r²SCAN run on LaPt4Ge12 (Im-3), (100) surface, ending in LaGe4 over 4 Ge finished: electron work function = 3.92 eV
r²SCAN run on ordered Hf0.5Zr2.5Si2 (P4/m, No. 83), (120) surface plane finished: electron work function = 3.70 eV
LDA run on Y3C2 (R-3m), (11-20) surface, 9.0 Å film finished: electron work function = 2.92 eV
r²SCAN run on Sc2FePt (P4/mmm), (110) surface, 11.2 Å film finished: electron work function = 3.66 eV
HSE12 run on HfNb2Sn (P2_1/m, No. 11), (100) surface plane, 8.5 Å film finished: electron work function = 3.83 eV
PBEsol run on TiPd2Sn (I4/mmm, No. 139), (100) surface plane, 6.4 Å film finished: electron work function = 4.43 eV
r²SCAN run on La5Ge2C2 (Pbam, No. 55), (100) surface plane, terminated by La over La and GeC finished: electron work function = 2.60 eV
PBEsol run on MoTc2Si (P4/mmm, No. 123), (111) surface plane finished: electron work function = 4.37 eV
r2SCAN+rVV10 run on RhNi2Te6 (P-31m, No. 162), (11-20) surface plane, 13.4 Å film finished: electron work function = 5.03 eV
r²SCAN run on tetragonal WSi2 (I4/mmm), (103) surface finished: electron work function = 4.55 eV; vs expt.: WSi2 (I4/mmm): work function 4.7 eV (approximate mid-value of reported values)
r²SCAN run on Nb3Al2N (P4_132, No. 213), (211) surface plane finished: electron work function = 3.71 eV
r2SCAN+rVV10 run on AuSn3Se2 (I4/mmm, No. 139), (110) surface plane, terminated by AuSn3Se2 over AuSn3Se2 finished: electron work function = 4.17 eV
HSE06 run on V2Ru (P-3m1, No. 164), (10-10) surface plane, 10.7 Å film finished: electron work function = 3.95 eV
r²SCAN run on Ta2NbAsP2 (Amm2, No. 38), (010) surface plane, 10.0 Å film finished: electron work function = 4.28 eV
r2SCAN+SOC run on RhPt (I41/amd), (110) surface, 5.4 Å film finished: electron work function = 5.08 eV
r²SCAN run on V3CrMn4 (P4/mmm, No. 123), (110) surface plane, terminated by V3CrMn4 over V3CrMn4 finished: electron work function = 4.52 eV
HISS run on Hf5TaC6, thin (010)-oriented layer, about 15 Å thick ({110} on the underlying cubic axes), with B for the outermost C finished: electron work function = 4.23 eV
HSE06 run on Y3Rh2Au3 (P-62m, No. 189), (10-10) surface plane, 18.5 Å film finished: electron work function = 3.34 eV
BEEF-vdW run on Hf3AuCu2Zn3 (P-62m), (10-10) surface, 6.0 Å film finished: electron work function = 4.01 eV
r²SCAN run on B20 manganese silicide, (100) surface plane finished: electron work function = 4.38 eV
r²SCAN run on cobalt disilicide (Cmce, No. 64), (001) surface plane, terminated by half a plane of Si over Si finished: electron work function = 4.72 eV; vs expt.: CoSi2 (Fm-3m): work function 4.4 eV
HSE06 run on AuCoF6, neutral Au vacancy (V(Au)) in a sheet, 32-atom cell finished: electron work function = 8.26 eV
r²SCAN run on Fe8Co2Ga (C2/m, No. 12), (310) surface plane finished: electron work function = 4.06 eV
r²SCAN run on Ca3Ni7B2 (R-3m, No. 166), (10-11) surface plane, terminated by Ca over Ni, Ca and B finished: electron work function = 2.82 eV
r²SCAN run on MnNiP (P-62m, No. 189), (0001) surface plane, terminated by Mn3P over Ni3P2 finished: electron work function = 4.27 eV
r2SCAN+rVV10 run on CaCuBi (P63/mmc), (10-10) surface, ending in half a plane of Ca over CuBi finished: electron work function = 2.15 eV
r²SCAN run on BaLaRh4 (F-43m), (111) surface, ending in Ba over 3 Rh finished: electron work function = 1.55 eV
r2SCAN+rVV10 run on Y6RhTe2 (Pnma), (101) surface, ending in Y over 2 Y finished: electron work function = 3.42 eV
LDA run on In3Se4, atomically thin sheet (remark: doubtful) finished: electron work function = 5.23 eV
r²SCAN run on ZrTi3N3 (C2/m), (102) surface finished: electron work function = 2.96 eV
r²SCAN run on dizirconium silicide (I4/mcm, No. 140), (110) surface plane, terminated by 2 Zr over Zr finished: electron work function = 3.30 eV
r²SCAN run on ordered SnTa0.5Nb0.5S2 (P-6m2, No. 187), (10-11) surface plane, terminated by Nb over Sn and S finished: electron work function = 3.87 eV